DFT results

When AgHg2AsO4 (Pbam) is calculated with r2SCAN, the conventional cell volume is 532.2 Å³ and the number of atoms in the cell is 32.

When LiHS·H2O (Cmc21) is calculated with optB86b-vdW, the unit-cell volume is 287.8 Å³ and the number of formula units Z is 4.

We ran PBEsol on ordered Mg0.5Zn0.5O (Amm2) and found that its unit cell volume (24 atoms) is 229.2 Å³.

We ran revPBE on NaTiNI (R3m) and found that its unit cell volume (hexagonal axes, Z = 3) is 229.9 Å³ and its volume per atom is 19.16 Å³.

We ran r2SCAN on Li4Pt4BeB (P4/m) and found that its cell volume V is 137.3 Å³ and its number of atoms in the cell is 10.

When Fe2Ti2O7 (C2/m) is calculated with r²SCAN+U, the volume of the conventional unit cell is 270.4 Å³, the number of formula units Z is 2 and the volume per atom is 12.29 Å³.

When Zr2TaC3 (I4/mmm) is calculated with LDA, the unit-cell volume (Z = 2) is 141.5 Å³.

We ran r2SCAN on KSbTeO6 (Imma) and found that its unit-cell volume is 523.1 Å³ and its number of atoms in the cell is 36.

When Pr2Co14Al3 (R-3m) is calculated with r2SCAN, the unit cell volume (hexagonal axes, Z = 3) is 771.2 Å³.

When HfTiC2 (P4/nmm) is calculated with r2SCAN, the volume of the unit cell is 91.23 Å³ and the number of formula units Z is 2.

We ran PBE on Zn3SSeTe (Cm) and found that its volume of the conventional unit cell (Z = 2) is 288.9 Å³.

When PrNiSi (P4/nmm) is calculated with PBEsol, the volume of the conventional unit cell is 107.2 Å³, the number of atoms in the cell is 6 and the volume per atom is 17.87 Å³.

When SnSi4Ge5 (R3m) is calculated with PBE, the conventional cell volume (hexagonal axes) is 703.6 Å³ and the number of formula units Z is 3.

When Cs2AgSbCl6 double perovskite is calculated with SevenNet-0 (machine-learned potential), the unit cell volume (40 atoms) is 1281 Å³.

When Hf2CoPt (Cmcm) is calculated with r2SCAN, the cell volume V is 279.7 Å³ and the number of atoms in the cell is 16.

We ran r2SCAN on Sc3ZnN (Pm-3m) and found that its cell volume is 84.40 Å³ and its number of formula units Z is 1.